Q: What does HSE06 give for Mo4O4(PO4)5 (Cc)?
A: The maximum absolute site-projected moment within Mo spheres is 0.41 μ_B.

Task: estimate the HSE06 result for CaZnMn(AsO4)2(OH)·H2O (P1).
Answer: maximum absolute site-projected moment within Mn spheres 3.33 μ_B

Q: What does HSE06 give for NaV2O5 (Pmn21)?
A: The maximum absolute site-projected moment within V spheres is 0.64 μ_B.

Q: What does HSE06 give for Bi$_{5}$Ir$_{2}$O$_{12}$ (C2/m, No. 12)?
A: The maximum absolute site-projected moment within Ir spheres is 0.57 μ_B and the maximum absolute site-projected moment within O spheres is 0.15 μ_B.

Q: What does HSE06 give for F$_{7}$RbVZr (Cmcm, No. 63)?
A: The maximum absolute site-projected moment within V spheres is 2.28 μ_B.

Q: What does HSE06 give for Bi$_{2}$MnO$_{6}$Ti (Pm, No. 6)?
A: The maximum absolute site-projected moment within Mn spheres is 4.02 μ_B.

Q: What does HSE06 give for MnMoO$_{8}$Pa$_{2}$ (I$\bar{4}$m2, No. 119)?
A: The maximum absolute site-projected moment within Mn spheres is 4.39 μ_B and the maximum absolute site-projected moment within Mo spheres is 1.30 μ_B.

Task: estimate the HSE06 result for FeO$_{6}$Si$_{2}$Zn (C2/c, No. 15).
Answer: maximum absolute site-projected moment within Fe spheres 3.44 μ_B

Task: estimate the HSE06 result for ordered Rb0.5K0.5CoBr4 (P1, triclinic).
Answer: maximum absolute site-projected moment within Co spheres 2.87 μ_B and maximum absolute site-projected moment within Br spheres 0.17 μ_B

Q: What does HSE06 give for AgO$_{8}$S$_{2}$Te (C2/m, No. 12)?
A: The maximum absolute site-projected moment within Te spheres is 0.26 μ_B.

As measured, KMnCl3 (α, Pnma) has an ordered moment of 4.6 μB (for Mn).
Task: estimate the HSE06 result for KMnCl3 (Pm-3m).
Answer: maximum absolute site-projected moment within Mn spheres 4.45 μ_B

Task: estimate the HSE06 result for K$_{2}$O$_{6}$OsZr (Fm$\bar{3}$m, No. 225).
Answer: maximum absolute site-projected moment within Os spheres 0.86 μ_B

Q: What does HSE06 give for BaCaCuO$_{3}$ (C2/m, No. 12)?
A: The maximum absolute site-projected moment within Cu spheres is 0.63 μ_B.

Q: What does HSE06 give for alpha-FeSO$_{3}$·3H$_{2}$O?
A: The maximum absolute site-projected moment within Fe spheres is 3.47 μ_B.

Q: What does HSE06 give for Cu3Ti2Ta2O12 (C2/m)?
A: The maximum absolute site-projected moment within Cu spheres is 0.74 μ_B.

Task: estimate the HSE06 result for InNi$_{6}$P (R$\bar{3}$m, No. 166).
Answer: maximum absolute site-projected moment within Ni spheres 0.97 μ_B

Q: What does HSE06 give for CaO$_{5}$PTi (C2/c, No. 15)?
A: The maximum absolute site-projected moment within Ti spheres is 0.67 μ_B.

Q: What does HSE06 give for Cl$_{12}$Tl$_{5}$V$_{3}$ (P$\bar{6}$2m, No. 189)?
A: The maximum absolute site-projected moment within V spheres is 2.28 μ_B.

Task: estimate the HSE06 result for TlUBr5 (C2/c).
Answer: maximum absolute site-projected moment within U spheres 1.94 μ_B

Q: What does HSE06 give for AmO$_{15}$Sr$_{4}$Ti$_{5}$ (C2/m, No. 12)?
A: The maximum absolute site-projected moment within Am spheres is 6.30 μ_B.

Task: estimate the HSE06 result for CaFeO$_{6}$Te (P312, No. 149).
Answer: maximum absolute site-projected moment within Fe spheres 3.36 μ_B and maximum absolute site-projected moment within O spheres 0.11 μ_B

Q: What does HSE06 give for Br$_{3}$FrV (P6$_{3}$/mmc, No. 194)?
A: The maximum absolute site-projected moment within V spheres is 2.55 μ_B.

Q: What does HSE06 give for F$_{5}$NbRb (C2/c, No. 15)?
A: The maximum absolute site-projected moment within Nb spheres is 0.48 μ_B.

Q: What does HSE06 give for Cl$_{6}$CuNaRb$_{2}$ (Fm$\bar{3}$m, No. 225)?
A: The maximum absolute site-projected moment within Cu spheres is 0.88 μ_B and the maximum absolute site-projected moment within Cl spheres is 0.14 μ_B.